Simulation summary

r²SCAN with HSE06 band edges predicts that Al on the B site (Al_B) in orthorhombic CaAlO(BO₃) (space group Ccc2, no. 37) has a ZPL of the conduction-band-to-defect transition (initial charge state +1) of 5.08 eV, a relaxation energy for electron capture in charge state +1 of 1.39 eV, an average phonon energy for electron capture in charge state +1 of 71 meV, a Huang–Rhys factor (lower bound) for electron capture in the +1 charge state of 19.5, a classical barrier for nonradiative electron capture in the +1 charge state of 2.46 eV and an emission peak energy for radiative electron capture in charge state +1 of 3.70 eV.
r²SCAN with HSE06 band edges predicts that F on O's site in SrSnV2O8 (space group C2/c) (site 8f at 0.04 0.28 0.09) has an E_ZPL (hole capture, initial charge 0) of 3.36 eV, a lattice relaxation energy for hole capture by the 0 charge state of 1.06 eV, a mean energy of the phonons coupled to hole capture by a centre of charge 0 of 83 meV, a lower bound to the Huang-Rhys S factor for hole capture at a centre in charge state 0 of 12.8, a classical activation energy for non-radiative capture of a hole by the defect with charge 0 of 1.25 eV and a luminescence band maximum for radiative capture of a hole by the defect with charge 0 of 2.30 eV.
r²SCAN with HSE06 band edges gives a Sr vacancy (V_Sr) in tetragonal Sr₃Ga₂O₆ (space group I4/mmm, no. 139) (4e site (0, 0, 0.18)) (remark: further charges may be stable) a ZPL of the conduction-band-to-defect transition (initial charge state -1) of 2.03 eV, a relaxation energy for electron capture in charge state -1 of 0.85 eV, an average phonon energy for electron capture in charge state -1 of 51 meV, a Huang–Rhys factor (lower bound) for electron capture in the -1 charge state of 16.5, a classical barrier for nonradiative electron capture in the -1 charge state of 0.41 eV and an emission peak energy for radiative electron capture in charge state -1 of 1.18 eV.
r²SCAN+rVV10 with HSE06 band edges gives a Hg vacancy (V_Hg) in orthorhombic ordered Hg₀.₂₅Cd₀.₇₅Se (space group Pmn2₁, no. 31) (remark: further charges may be stable) a ZPL of the conduction-band-to-defect transition (initial charge state -1) of 0.49 eV, a relaxation energy for electron capture in charge state -1 of 0.40 eV, an average phonon energy for electron capture in charge state -1 of 12 meV, a Huang–Rhys factor (lower bound) for electron capture in the -1 charge state of 32.5 and a classical barrier for nonradiative electron capture in the -1 charge state of 0.00 eV.